Calculations on GaLa3I3 (#214) with r2SCAN+rVV10 yield a C11 of 79.7 GPa, a C12 of 8.3 GPa and a C44 of 11.3 GPa.